Computed values

Formula, Space group, Functional, Result
HoCrO4, I41/a, r2SCAN+U, mean Ho Bader volume 12.4 Å³; mean Cr Bader volume 7.1 Å³; mean O Bader volume 12.4 Å³
F6K2Sr, "P-1, No. 2", DFT-r2SCAN, mean K Bader volume 18.5 Å³; mean Sr Bader volume 17.0 Å³; mean F Bader volume 15.4 Å³
Ca2Pt4Si3Ti, "P-4m2, No. 115", DFT-r2SCAN, mean Ca Bader volume 12.8 Å³; mean Ti Bader volume 10.6 Å³; mean Pt Bader volume 24.8 Å³; mean Si Bader volume 13.8 Å³
GdO12Y7, "I212121, No. 24", DFT-r2SCAN, mean Gd Bader volume 15.2 Å³; mean Y Bader volume 13.0 Å³; mean O Bader volume 16.2 Å³
Rh4Sn3Y2, "Cmce, No. 64", DFT-r2SCAN, mean Y Bader volume 15.7 Å³; mean Rh Bader volume 21.3 Å³; mean Sn Bader volume 19.5 Å³
Sr2ZnPtO6, C2/m, DFT-r2SCAN, mean Sr Bader volume 15.8 Å³; mean Zn Bader volume 8.0 Å³; mean Pt Bader volume 10.9 Å³; mean O Bader volume 12.3 Å³
Ga2Mg3Rh3, "Immm, No. 71", DFT-r2SCAN, mean Mg Bader volume 5.4 Å³; mean Rh Bader volume 24.8 Å³; mean Ga Bader volume 14.7 Å³
Cl8Co2CsIn, "R-3, No. 148", r2SCAN+U+rVV10, mean Cs Bader volume 36.8 Å³; mean Co Bader volume 12.9 Å³; mean In Bader volume 13.6 Å³; mean Cl Bader volume 29.7 Å³
Ag8Ga3, C2/m, DFT-r2SCAN, mean Ag Bader volume 17.6 Å³; mean Ga Bader volume 14.9 Å³
I2OPb2, "C2/m, No. 12", r2SCAN+rVV10, mean Pb Bader volume 27.3 Å³; mean O Bader volume 17.4 Å³; mean I Bader volume 48.3 Å³
SrLaAuS3, P21/m, r2SCAN+rVV10, mean Sr Bader volume 18.8 Å³; mean La Bader volume 20.7 Å³; mean Au Bader volume 21.7 Å³; mean S Bader volume 29.5 Å³
FeO8Pt3, "P63mc, No. 186", DFT-r2SCAN, mean Fe Bader volume 8.2 Å³; mean Pt Bader volume 12.6 Å³; mean O Bader volume 11.8 Å³
Br8Cs3KMn2, "P-3m1, No. 164", r2SCAN+U+rVV10, mean Cs Bader volume 42.7 Å³; mean K Bader volume 19.5 Å³; mean Mn Bader volume 15.0 Å³; mean Br Bader volume 45.7 Å³
FrLiCdS2, I-4m2, r2SCAN+rVV10, mean Fr Bader volume 39.7 Å³; mean Li Bader volume 3.6 Å³; mean Cd Bader volume 19.8 Å³; mean S Bader volume 33.2 Å³
AlGe2Pd7, "I4/mmm, No. 139", DFT-r2SCAN, mean Pd Bader volume 17.5 Å³; mean Al Bader volume 7.7 Å³; mean Ge Bader volume 12.8 Å³
Ge2Ru2Yb, "I4/mmm, No. 139", DFT-r2SCAN, mean Yb Bader volume 16.0 Å³; mean Ru Bader volume 19.2 Å³; mean Ge Bader volume 17.1 Å³
Cl6Na2PbV, "R3, No. 146", r2SCAN+U+rVV10, mean Na Bader volume 9.1 Å³; mean Pb Bader volume 24.2 Å³; mean V Bader volume 11.7 Å³; mean Cl Bader volume 32.1 Å³
AlIr2O6, "P321, No. 150", DFT-r2SCAN, mean Al Bader volume 3.1 Å³; mean Ir Bader volume 11.7 Å³; mean O Bader volume 10.4 Å³
Na3O8PtRh3, "R-3m, No. 166", DFT-r2SCAN, mean Na Bader volume 7.8 Å³; mean Pt Bader volume 12.9 Å³; mean Rh Bader volume 12.6 Å³; mean O Bader volume 12.3 Å³
Pd6Au2Bi, C2/m, DFT-r2SCAN, mean Pd Bader volume 15.8 Å³; mean Au Bader volume 18.1 Å³; mean Bi Bader volume 18.4 Å³
Pt3TeO8, P63mc, DFT-r2SCAN, mean Pt Bader volume 13.5 Å³; mean Te Bader volume 14.8 Å³; mean O Bader volume 12.2 Å³
AlBa2Cu, "R3m, No. 160", r2SCAN+rVV10, mean Ba Bader volume 49.0 Å³; mean Cu Bader volume 28.4 Å³; mean Al Bader volume 27.4 Å³
BrGeLaZn, "R-3m, No. 166", r2SCAN+rVV10, mean La Bader volume 22.8 Å³; mean Zn Bader volume 17.1 Å³; mean Ge Bader volume 26.8 Å³; mean Br Bader volume 39.3 Å³
Ag2O4PTl, "I222, No. 23", DFT-r2SCAN, mean Tl Bader volume 24.2 Å³; mean Ag Bader volume 18.5 Å³; mean P Bader volume 2.9 Å³; mean O Bader volume 13.6 Å³